| crystal | space group | method | result |
|---|---|---|---|
| CSc2Sn MAX phase | - | r²SCAN, quasi-harmonic to first order, at constant pressure, with the electrons' part, if any | Cp(300 K) from r2SCAN 87.6 J/(mol K) |
| Au3Ca2Ga | Pmm2 | r2SCAN | distance to the convex hull 17 meV per atom; E_coh per atom 3.63 eV per atom; N(EF) 0.52 per eV per atom; bare electronic specific heat coefficient γ 7.32 mJ/(mol K²); density 9.21 g/cm³; DFT+SOC formation energy -0.761 eV per atom |